HSE06 + SOC gives Mg3LaSb3 [#148] a S_undoped(600 K) of 120 μV/K and a S_undoped(900 K) of 75 μV/K.
HSE06 gives IO3 [#2] a theoretical band gap of 3.49 eV.
HSE06 gives Ca2Sb [#129] a theoretical band gap of 0.00 eV.
r2SCAN+U gives ScCoAc2O6 [#12] an enthalpy of formation of -3.24 eV/atom.
r2SCAN+U gives MnO [#166] a bulk modulus B of 159 GPa. Experimentally, MnO (rock salt, Fm-3m) has a bulk modulus of 149.22 GPa (280 K, isothermal, pulse ultrasonics).
r2SCAN predicts that V6AuAl [Pm-3] has an enthalpy of formation of -0.16 eV/atom.
r2SCAN predicts that Al8Rh [#139] has a product of resistivity and electron mean free path along the least favourable axis of 9.47 ×10⁻¹⁶ Ω m².
r2SCAN gives Ag3Pd2Sr3 [#63] an interband part of Im ε(ω) at a photon energy of 3 eV of 6.3 and an interband part of Im ε(ω) at a photon energy of 5 eV of 2.8.
r2SCAN predicts that TiNb2Sn [P42/mmc] has a spectral reflectance R(λ) at 450 nm of 52 %, a spectral reflectance R(λ) at 550 nm of 54 %, a spectral reflectance R(λ) at 633 nm of 58 % and a spectral reflectance R(λ) at 650 nm of 58 %.
r2SCAN predicts that Pt3RhSb8 [#10] has a r2SCAN plasma frequency of 2.95 eV, a r2SCAN resistivity of a square wire of width 8 nm at 300 K of 40.5 μΩ-cm, a r2SCAN electron-phonon resistivity at 77 K in the Ziman approximation of 4.30 μΩ-cm, a τ_Drude (300 K, r2SCAN) of 22.5 fs, a temperature coefficient of the phonon-limited resistivity at 300 K in r2SCAN of 0.356 % per K and a maximum-to-minimum directional resistivity ratio from the r²SCAN functional of 1.75.
r2SCAN+DMFT at 600 K predicts that CoFe3N4 [P-43m] (double counting: following, bands: r2scan, kelvin: 600) has a magnetic-ion contribution to the states at the poorer edge of the DMFT gap (0 if there is no gap or a wide band sets it) of 0.00 %.
HSE06 predicts that Pb2Cu3B4O11 [P2/c] has a theoretical minimum direct energy gap of 3.99 eV and a theoretical band gap in the presence of spin-orbit coupling of 3.91 eV.
r2SCAN+U predicts that TlFeP2O8 [#119] has a magnetization M of 0.00 Bohr magnetons per atom.
r2SCAN gives Zn2Ni3B [#12] a bulk modulus B of 184 GPa.
r2SCAN predicts that Mn3V2Ta [#123] has an average volume of tantalum atoms by Bader partitioning of 17.2 Å3, an average volume of vanadium atoms by Bader partitioning of 11.5 Å3 and an average volume of manganese atoms by Bader partitioning of 14.5 Å3.
PBEsol gives SnPb3S2Te2 [#156] (under 6 GPa) a frequency of the lowest Γ-point optical mode (negative values denote imaginary frequencies) of -26.12 1/cm.
r2SCAN gives AlGa3Pd4Y2 [#115] a Ga 4p electron count per atom (filled states) of 2.3, a DOS-weighted average of E − E_F over occupied Ga 4p states of -2.98 eV, an Al 3p electron count per atom (filled states) of 2.1 and a DOS-weighted average of E − E_F over occupied Al 3p states of -3.29 eV.
r2SCAN+rVV10 gives MoO2(OH)2·H2O [Pc] a NN O–H separation of 0.98 angstrom and a NN Mo–O separation of 1.73 angstrom.
r2SCAN gives EuRbO2 [#166] a B/G ratio of 1.82, a longitudinal wave speed c_L of 4.66 km/s, a sound velocity v_T (shear mode) of 2.62 km/s, an average speed of sound of 2.92 km/s, a Debye characteristic temperature of 332 K and a κ_L,min of 0.80 W/mK.
r2SCAN+rVV10 with HSE06 band edges predicts that cubic RuSi(110) on top of cubic SrCl2(110) has a valence-band offset (film minus the substrate) of 4.26 eV and a conduction-band offset (film minus the substrate) of -1.69 eV.
r2SCAN predicts that CoSeS [#31] has a volume dependence of the magnetic moment, ∂ln m/∂ln V of 1.02 and an inverse volume compressibility of 108 GPa.
r2SCAN+rVV10 with HSE06 band edges gives Fd-3m Gd2Sn2O7(110) on F-43m CdS(110) (remark: 4f levels left out) a valence-band offset (film minus the substrate) of -0.806 eV and a conduction-band offset (film minus the substrate) of 1.64 eV.
BEEF-vdW gives a (11-20)-oriented surface of CuNiSr2 [#160] (t_film = 6.2 Å) a workfunction of 3.13 eV.
r2SCAN gives AcCeB12 [#123] a smallest boron–boron separation d_min of 1.65 angstrom, a NN Ce–B separation of 3.05 angstrom and a NN Ac–B separation of 3.07 angstrom.
OFR2 predicts that CrF2 [#14] has an enthalpy of formation of -2.25 eV/atom. Experimentally, CrF2 (P21/c) has a formation enthalpy of -778 kJ/mol, or -2.69 eV/atom (298 K).
rMS-RPBEl gives Mg2YPd4Al [R-3m] (remark: doubtful: it includes the strain energy of another functional's geometry) an enthalpy of formation of -0.80 eV/atom.
r2SCAN predicts that Ga6IrRhBa2 [#12] has an atomic volume of 22.1 Å^3/atom.
r2SCAN + SOC gives holes in irarsite (IrAsS) [#198] a maximum PF/τ at 300 K with a Seebeck coefficient of at least 100 μV/K in magnitude of 19 ×10¹⁰ W/(m K² s).
HSEsol predicts that AgAl23Sn12Te12 [P1] has a theoretical band gap in the presence of spin-orbit coupling of 0.48 eV, a ρ of 4.32 g/cm^3 and a formation energy with respect to competing phases of 94 meV atom⁻¹.
r2SCAN predicts that AuSO4 [C2/c] has an Au 5d electron count per atom (filled states) of 9.2, a barycentre of the filled part of the Au 5d band referenced to the valence band edge E_v of -2.88 eV, a S 3p electron count per atom (filled states) of 1.2, a barycentre of the filled part of the S 3p band referenced to the valence band edge E_v of -7.59 eV, an O 2p electron count per atom (filled states) of 4.8 and a barycentre of the filled part of the O 2p band referenced to the valence band edge E_v of -4.51 eV.
LDA gives a free-standing 2D crystal of CdBr2 (uniaxially strained in-plane by -1%, normal to a shortest lattice vector) an IP of 7.38 eV.
r2SCAN gives Cu2Pd5Nb [#139] a G of 73.9 GPa, an elastic modulus of 196 GPa, a Poisson's ratio of 0.33, a ρ of 10.9 g/cm^3, an inverse volume compressibility of 190 GPa and an A^U of 0.79.